Computed values

1. CoO$_{4}$P [Pna2$_{1}$]: r2SCAN+U antiferromagnetic transition temperature 43 K, T$_{MFA}$ 75 K, θ$_{CW}$ -98 K, magnon energy bandwidth 12 meV, highest magnon speed 4.4 km/s, spin-wave velocity along the slowest direction 2.7 km/s